HSE06 gives tetragonal Sn2LaMg (P4/mmm) a V/N of 27 Å3/atom.
r2SCAN predicts that monoclinic BiRuAs (P2_1/c) has an imaginary part of the interband dielectric function at 0.5 eV of 73, an imaginary part of the interband dielectric function at 0.75 eV of 39, an imaginary part of the interband dielectric function at 1 eV of 25, an imaginary part of the interband dielectric function at 1.25 eV of 18, an imaginary part of the interband dielectric function at 1.5 eV of 15 and an imaginary part of the interband dielectric function at 2 eV of 19.
In experiments on EuS (Fm-3m), the zone-centre TO phonon is 178.4 cm⁻¹ (cubic, IR measurement). PET-OMat, harmonic, on a structure that the potential relaxed and DFT didn't predicts that rock-salt europium sulfide (Fm-3m) has an ω_TO(Γ) of 190 cm-1.
r2SCAN gives BaAgRhF6 (P312) a conduction-band effective mass of 6.10 m0.
r2SCAN+rVV10 with HSE06 band edges predicts that Va_{Sb} in monoclinic LaSbS2Br2 (P2_1/c) (Wyckoff position 4e (0.23, 0.66, 0.95), at the chemical potential limit most favorable to the defect) has an E_f(q = +1, E_F = E_VBM) of 0.48 eV, an E_f(q = 0, E_F = E_VBM) of 1.86 eV, an E_f(q = -1, E_F = E_VBM) of 2.37 eV and an E_f(q = -3, E_F = E_VBM) of 6.65 eV.
r2SCAN + SOC predicts that conduction electrons in orthorhombic lithium orthothioborate (Pnma) has a Seebeck coefficient S at T = 900 K and doping concentration 1e+18 cm⁻³ of -749 μV/K, a Seebeck coefficient S at T = 900 K and doping concentration 1e+19 cm⁻³ of -551 μV/K, a Seebeck coefficient S at T = 900 K and doping concentration 1e+20 cm⁻³ of -353 μV/K and a Seebeck coefficient S at T = 900 K and doping concentration 1e+21 cm⁻³ of -158 μV/K.
r2SCAN gives hexagonal InNb4SiC2 (P-6m2) a ⟨q_Bader⟩(Nb) of 1.29 e, a ⟨q_Bader⟩(In) of -0.53 e, a ⟨q_Bader⟩(Si) of -0.91 e and a ⟨q_Bader⟩(C) of -1.86 e.
LDA predicts that monoclinic HfCl2Br2 (P2/c) (remark: doubtful: it includes the strain energy of another functional's geometry) has an E_form of -1.9 eV/atom.
r2SCAN+rVV10 gives monoclinic Ba3Sb2S7 (C2/c) a V/N of 29 Å3/atom.
r2SCAN predicts that tetragonal In2Cu2PdNiHf2 (P-4m2) has a ρλ along the worst axis of 18.2 ×10⁻¹⁶ Ω m².
r2SCAN+rVV10 predicts that orthorhombic AgY4Te3 (Cmmm) has an imaginary part of the interband dielectric function at 3 eV of 5.8 and an imaginary part of the interband dielectric function at 5 eV of 8.3.
r2SCAN predicts that Ca2O2Cl3 (C2/m) (-2% uniaxial strain along [100]) has an average DOS within approximately ±0.2 eV of the Fermi level of 0.644 states/eV per atom.